Computed values

MgCrBr6 (R-3) by MS-PBEl (remark: another spin order may be lower) -> net moment 2.01 μB/formula unit
monoclinic FeCu8Y3Sr6O22 (No. 10) by r2SCAN+U (remark: the magnetic order is undecided) -> net magnetic moment 5.00 μB per formula unit